We ran SevenNet-l3i5 (machine-learned potential) on AlSbO4 in P2/c and found that its conventional cell volume is 123.5 Å³ and its number of atoms in the cell is 12.
We ran PBEsol on La3YPtCu3 in Pmm2 and found that its conventional cell volume (8 atoms) is 185.9 Å³.
We ran r²SCAN on AgMgZn in Cmcm and found that its conventional cell volume is 426.8 Å³ and its number of atoms in the cell is 24.
When InAlO3 in R32 is calculated with MACE-MPA-0 (machine-learned potential), the conventional cell volume (hexagonal axes, 30 atoms) is 325.4 Å³.
When AsSb3P2 in Cm is calculated with rev-vdW-DF2, the conventional cell volume (Z = 2) is 314.4 Å³.
We ran r²SCAN on CsTlZrTe2Se in P21/c and found that its conventional cell volume (24 atoms) is 912.5 Å³ and its volume per atom is 38.02 Å³.
We ran PET-OMAD-S (machine-learned potential) on Ta3W2C5 in I4/mmm and found that its conventional cell volume is 213.6 Å³ and its number of atoms in the cell is 20.
We ran r²SCAN+rVV10 on TiSn3Sb5 in Pm and found that its conventional cell volume is 1950 Å³ and its number of formula units Z is 8.
We ran vdW-DF-cx on cubic ZrO2 in Fm-3m and found that its conventional cell volume is 131.6 Å³ and its number of formula units Z is 4.
When VGe2 in P6222 is calculated with r²SCAN, the conventional cell volume is 130.1 Å³ and the number of atoms in the cell is 9.
When MgHgTe2 in Pmn21 is calculated with r²SCAN+rVV10, the conventional cell volume is 272.3 Å³ and the number of atoms in the cell is 8.
We ran r²SCAN on TiCoB in Pnma and found that its conventional cell volume (12 atoms) is 122.6 Å³ and its volume per atom is 10.22 Å³.
We ran HSE06 on Hf2TaW6 in C2/m and found that its conventional cell volume is 306.4 Å³ and its number of formula units Z is 2.
We ran PET-OMAD-S (machine-learned potential) on Sn2CdSe3 in P-3m1 and found that its conventional cell volume is 149.8 Å³, its number of formula units Z is 1 and its volume per atom is 24.97 Å³.
We ran HSE06 on Sr2AgSb in Fm-3m and found that its conventional cell volume is 507.6 Å³, its number of formula units Z is 4 and its volume per atom is 31.73 Å³.
When V2Mo2C3 in C2/m is calculated with r²SCAN, the conventional cell volume is 148.0 Å³, the number of formula units Z is 2 and the volume per atom is 10.57 Å³.